Simulation summary

When Cr4BC (I422) is calculated with PBEsol, the unit-cell volume (12 atoms) is 106.5 Å³ and the volume per atom is 8.875 Å³.

When CuInTiS3 (Cmcm) is calculated with r2SCAN+rVV10, the unit cell volume is 448.1 Å³ and the number of formula units Z is 4.

We ran r²SCAN on Sm18Si4As17 (P-3m1) and found that its unit-cell volume is 1995 Å³, its number of formula units Z is 2 and its volume per atom is 25.58 Å³.

We ran r²SCAN on TiCr4Mo2 (R-3m) and found that its unit cell volume (hexagonal axes) is 277.4 Å³ and its number of atoms in the cell is 21.

We ran PBEsol on KLaSn2O6 (Fm-3m) and found that its volume of the unit cell (Z = 4) is 530.6 Å³.

When rubidium hexafluorophosphate (R-3m) is calculated with PBE, the unit cell volume (hexagonal axes, Z = 3) is 384.0 Å³.

We ran r²SCAN on ScZrSi2As2 (P4mm) and found that its unit-cell volume is 109.6 Å³, its number of formula units Z is 1 and its volume per atom is 18.26 Å³.

When Ba5Ga4Se10 (Fmm2) is calculated with r²SCAN, the unit cell volume is 2207 Å³ and the number of atoms in the cell is 76.

When NbAu (P4/nmm) is calculated with r²SCAN, the volume of the unit cell (4 atoms) is 71.08 Å³ and the volume per atom is 17.77 Å³.

We ran PBEsol on Fe6Co2PtNi (P4mm) and found that its cell volume is 115.5 Å³, its number of atoms in the cell is 10 and its volume per atom is 11.55 Å³.

When TaNb4Ge3 (I4/mcm) is calculated with PET-OMAD-S (machine-learned potential), the unit cell volume (32 atoms) is 522.7 Å³.

We ran r2SCAN+rVV10 on Sc4Ga2N (I4/mmm) and found that its conventional cell volume is 258.9 Å³, its number of formula units Z is 2 and its volume per atom is 18.49 Å³.

When ordered Cd0.5Zn0.5SiP2 (I-4) is calculated with HSE06, the unit cell volume (16 atoms) is 322.4 Å³ and the volume per atom is 20.15 Å³.

We ran PET-OMat-S (machine-learned potential) on Mn3Ge (P63/mmc) and found that its volume of the unit cell (Z = 2) is 92.79 Å³.

When C8H6Te2 (P21/c) is calculated with rVV10, the unit cell volume (32 atoms) is 427.0 Å³ and the volume per atom is 13.34 Å³.

When Tc2As3 (P-1) is calculated with HSE06, the unit cell volume is 320.8 Å³ and the number of formula units Z is 4.